DFT results

Crystal; Space group; Functional; Result
Sn3GeO5; No. 4; DFT (r2SCAN); "powder SHG coefficient 2.27 pm/V; d_max for E(2ω) ∥ E(ω) 3.16 pm/V; Miller's rule coefficient Δ 0.025 pm/V"
LuGaB2O6; R-3; TM; conduction-band effective mass 0.54 m0